Simulation summary

Sc1 Y3 in Imm2 | DFT (r2SCAN) | electric field gradient Vzz at Sc -0.44 ×10²¹ V/m² | Sc-site field-gradient asymmetry parameter 0.85 | modulus of the scandium nuclear quadrupole coupling e²Qq/h 2.34 MHz | max. NQR freq. (Sc) 0.462 MHz
Sc12Ni6Sn in Im-3 | DFT (r2SCAN) | electric field gradient Vzz at Sc -1.81 ×10²¹ V/m² | Sc-site field-gradient asymmetry parameter 0.03 | modulus of the scandium nuclear quadrupole coupling e²Qq/h 9.63 MHz | max. NQR freq. (Sc) 2.06 MHz | electric field gradient Vzz at Ni -7.77 ×10²¹ V/m² | Ni-site field-gradient asymmetry parameter 0.83
Au1 Bi1 La1 in C2/m | r2SCAN+rVV10 | electric field gradient Vzz at La -4.62 ×10²¹ V/m² | La-site field-gradient asymmetry parameter 0.52 | modulus of the lanthanum nuclear quadrupole coupling e²Qq/h 23.0 MHz | max. NQR freq. (La) 4.80 MHz | electric field gradient Vzz at Bi -23.1 ×10²¹ V/m² | Bi-site field-gradient asymmetry parameter 0.92
ordered Zr₀.₂₅Ti₀.₇₅ in Cmcm | DFT (r2SCAN) | electric field gradient Vzz at Zr 6.68 ×10²¹ V/m² | Zr-site field-gradient asymmetry parameter 0.16 | modulus of the zirconium nuclear quadrupole coupling e²Qq/h 28.4 MHz | max. NQR freq. (Zr) 8.48 MHz
Fe4 Zn8 Zr1 in I4/mmm | DFT (r2SCAN) | electric field gradient Vzz at Zr 6.98 ×10²¹ V/m² | Zr-site field-gradient asymmetry parameter 0.00 | modulus of the zirconium nuclear quadrupole coupling e²Qq/h 29.7 MHz | max. NQR freq. (Zr) 8.91 MHz | electric field gradient Vzz at Fe -8.75 ×10²¹ V/m² | Fe-site field-gradient asymmetry parameter 0.59
Cr1 Fe1 Ir1 O6 in P3̄1c | r2SCAN+U | electric field gradient Vzz at O 6.28 ×10²¹ V/m² | O-site field-gradient asymmetry parameter 0.93 | modulus of the oxygen nuclear quadrupole coupling e²Qq/h 3.89 MHz | max. NQR freq. (O) 1.04 MHz
Ag5 Ga7 Sr1 in Imm2 | DFT (r2SCAN) | electric field gradient Vzz at Sr -1.22 ×10²¹ V/m² | Sr-site field-gradient asymmetry parameter 0.64 | modulus of the strontium nuclear quadrupole coupling e²Qq/h 8.99 MHz | max. NQR freq. (Sr) 1.45 MHz
As3 Ge1 Pd4 Sr2 in P4̄m2 | DFT (r2SCAN) | electric field gradient Vzz at Sr -1.18 ×10²¹ V/m² | Sr-site field-gradient asymmetry parameter 0.82 | modulus of the strontium nuclear quadrupole coupling e²Qq/h 8.69 MHz | max. NQR freq. (Sr) 1.37 MHz | electric field gradient Vzz at Ge -11.7 ×10²¹ V/m² | Ge-site field-gradient asymmetry parameter 0.00
CsRbAuSb in P21/m | r2SCAN+rVV10 | electric field gradient Vzz at Cs -6.20 ×10²¹ V/m² | Cs-site field-gradient asymmetry parameter 0.70 | modulus of the cesium nuclear quadrupole coupling e²Qq/h 0.514 MHz | max. NQR freq. (Cs) 0.105 MHz | electric field gradient Vzz at Rb 0.53 ×10²¹ V/m² | Rb-site field-gradient asymmetry parameter 0.50
NiH₂P₂O₆·6H₂O in P2₁/c | r2SCAN+U+rVV10 | electric field gradient Vzz at Ni 3.26 ×10²¹ V/m² | Ni-site field-gradient asymmetry parameter 0.30 | modulus of the nickel nuclear quadrupole coupling e²Qq/h 12.8 MHz | max. NQR freq. (Ni) 6.47 MHz | electric field gradient Vzz at P 4.43 ×10²¹ V/m² | P-site field-gradient asymmetry parameter 0.28
Sb3Te in R-3m | r2SCAN+rVV10 | electric field gradient Vzz at Te 2.88 ×10²¹ V/m² | Te-site field-gradient asymmetry parameter 0.00
C₁₉H₁₄Cl₃N₂ORh in P1̄ | r2SCAN+rVV10 | electric field gradient Vzz at Rh -6.34 ×10²¹ V/m² | Rh-site field-gradient asymmetry parameter 0.08 | electric field gradient Vzz at O -1.08 ×10²¹ V/m² | O-site field-gradient asymmetry parameter 0.73 | modulus of the oxygen nuclear quadrupole coupling e²Qq/h 0.669 MHz | max. NQR freq. (O) 0.185 MHz
Pt3 Si1 Sr4 in Pmm2 | DFT (r2SCAN) | electric field gradient Vzz at Si -1.42 ×10²¹ V/m²
Cs4ThSe4 in C2/m | r2SCAN+rVV10 | electric field gradient Vzz at Th 29.4 ×10²¹ V/m² | Th-site field-gradient asymmetry parameter 0.98 | modulus of the thorium nuclear quadrupole coupling e²Qq/h 2211 MHz | max. NQR freq. (Th) 587 MHz
Co2 Fe1 Ir1 in P4/mmm | DFT (r2SCAN) | electric field gradient Vzz at Fe -1.21 ×10²¹ V/m² | Fe-site field-gradient asymmetry parameter 0.00 | electric field gradient Vzz at Co -1.14 ×10²¹ V/m² | Co-site field-gradient asymmetry parameter 0.87 | modulus of the cobalt nuclear quadrupole coupling e²Qq/h 11.6 MHz | max. NQR freq. (Co) 2.28 MHz
Ga5 Ir1 La1 Pt1 in Imm2 | DFT (r2SCAN) | electric field gradient Vzz at La 14.9 ×10²¹ V/m² | La-site field-gradient asymmetry parameter 0.21 | modulus of the lanthanum nuclear quadrupole coupling e²Qq/h 74.4 MHz | max. NQR freq. (La) 15.9 MHz